Calculated properties

Crystal  Space group  Case  Functional  Result
CuIn2PS2  I-4m2  -  HSE06+SOC  intrinsic conductivity per unit relaxation time (σ/τ) at T = 600 K 0.00035 ×10¹⁸ per Ω m s; intrinsic conductivity per unit relaxation time (σ/τ) at T = 900 K 0.016 ×10¹⁸ per Ω m s
monoclinic dibarium titanate  -  (010) surface plane, half a layer of Ba2O2 termination above Ba, 2 O, Ti, O, O, Ti, 2 O, Ba and Ba2O2  r2SCAN meta-GGA  displacement of surface barium atoms away from the middle of the slab -0.18 Å; displacement of surface oxygen atoms away from the middle of the slab -0.19 Å
trigonal BaAgRhF6  P312, trigonal  -  r2SCAN meta-GGA  Pugh ratio (K/G) 4.61; longitudinal wave speed cL 3.75 km s⁻¹; transverse sound velocity 1.54 km s⁻¹; average sound velocity 1.74 km s⁻¹; Debye temperature (ΘD) 200 K; κL,min 0.56 W/(m·K)
orthorhombic Ag2PdS2  Cmc2_1, orthorhombic  -  r2SCAN meta-GGA  formation energy per atom -0.2 eV atom⁻¹
orthorhombic V5Ru6Pt  Immm, orthorhombic  -  r2SCAN meta-GGA  minimum V–Ru interatomic distance 2.49 Å; minimum V–Pt interatomic distance 2.70 Å
YIrF6  R-3  -  r2SCAN meta-GGA  E_hull 73 meV/atom; cohesive energy 5.01 eV atom⁻¹; crystal density 5.50 g cm⁻³; formation energy per atom including spin-orbit coupling -2.958 eV atom⁻¹
orthorhombic Mo2IrNi  Cmmm, orthorhombic  -  r2SCAN meta-GGA  room-temperature resistivity 18 micro-ohm cm
triclinic Pb4S2SeTe  P-1, triclinic  -  HSE06 hybrid DFT  computed max. energy gap near EF 0.911 eV; computed occupied-unoccupied gap 0.911 eV